Simulation summary

compound & symmetry & system & functional & remark & result \\
\hline
3C-AlN & - & - & full matrix elements in PBEsol, on HSE06's bands & - & μ$_e$ from full e–ph matrix elements 590 cm2/V·s; μ$_p$ (full-matrix-element calculation) 26 cm2/V·s \\
S$_5$Sb$_4$ & P2$_1$ & 2 GPa & MACE-MPA-0+D3(BJ) (machine-learned potential) & doubtful: it relaxed to a cell whose proportions differ from the given one's by over 8% & lowest zone-centre optic mode frequency (negative when imaginary) 29.58 cm-1 \\
ScSe$_2$ (scandium selenide) & P$\bar{1}$ & - & r2SCAN+rVV10 and r2SCAN & - & electron polaron coupling constant α 0.932; electron-polaron binding energy E$_b$ 30 meV; electron polaron effective mass 0.58 m₀; Fröhlich coupling constant α for holes 0.932; binding energy of the hole polaron 31 meV; hole polaron effective mass 0.55 m₀ \\
CsCl-type InLa & Pm$\bar{3}$m & - & PBEsol & - & DOS within ~0.2 eV of E$_F$ 0.574 states/eV per atom; average Fermi velocity 3.282 10⁵ m/s \\